Calculated properties

With DFT (r2SCAN), we obtain for BaSbAsO6 (P312) a formation energy of -1.98 eV per atom. With DFT (r2SCAN), we obtain for Gd2YMg3Pd2Au (Amm2) a formation energy of -0.67 eV per atom. Calculations on HfS4Sr2 (Pbam, No. 55) with r²SCAN+rVV10 yield a formation energy of -2.20 eV per atom. With r²SCAN+rVV10, we obtain for BiNp2Rb3Se6 (C2/m, No. 12) a formation energy of -1.50 eV per atom.